DFT results

When orthorhombic TiGe in Pnma is calculated with r²SCAN, the colour CIELAB (L*) is 75, the colour CIELAB (a*) is 1, the colour CIELAB (b*) is 7 and the colour CIELAB (C*) is 7. We ran r2SCAN+U shifted to the HSE06 gap on monoclinic AgMgNiF6 in C2/c and found that its refractive index at 589 nm (along b) is 2.03, its refractive index at 589 nm (at 41° from c) is 2.07 and its refractive index at 589 nm (at 39° from a) is 2.28. We ran GGA-PBEsol on cubic VTaNbIr in F-43m (remark: without LO-TO splitting) and found that its top optical phonon is 233 cm⁻¹. When orthorhombic La4Bi2S9 in Pnma is calculated with r2SCAN+rVV10, the nearest neighbours (Bi–S) is 2.68 Å and the nearest neighbours (La–S) is 2.81 Å.